Calculated properties

* Zr4Co3Ru [Pmmm], 99Ru Mössbauer parameters: r2SCAN Ru Mössbauer shift δ (w.r.t. Ru metal) 0.11 mm/s, Ru Mössbauer quadrupole coupling constant e²qQ -0.12 mm/s, principal component of the electric field gradient at the ruthenium site -1.50 ×10²¹ V/m², asymmetry parameter η of the Ru EFG tensor 0.43
* Ba4MgCdBi4 [Cm]: AM05 (remark: doubtful: it includes the strain energy of another functional's geometry) E_form -0.78 eV/atom
* zinc-blende SiGe [F-43m]: GFN1-xTB (tight binding) volume per atom 23.1 Å^3/atom
* K2MgNp2Se6 [C2/m]: r²SCAN+rVV10 Mg quadrupolar coupling constant CQ (absolute value) 1.43 MHz, max. NQR freq. (Mg) 0.426 MHz
* cadmium(II) chloride [R-3m], (0001) facet: r²SCAN+rVV10 surface ionization energy 8.32 eV
* Rb2CaFeF6 [I4/mmm]: r²SCAN+U ab-plane hole mass 23 m₀
* V5GaAl2, (100) slab, film thickness ca. 9 Å, Miller indices {110} referred to the underlying tetragonal lattice: SCAN+rVV10 mean density of states in a window of roughly ±0.2 eV centred on EF 0.796 states/eV per atom
* LaMgGa3 [I-4m2]: r2SCAN (remark: metallic, and in good metals electrons carry most of the heat) K/G 1.75, speed of sound (longitudinal) 4.49 km s⁻¹, transverse speed of sound 2.56 km s⁻¹, mean sound velocity vm 2.84 km s⁻¹, T_Debye 306 K, minimum lattice thermal conductivity κ_min 0.70 W/mK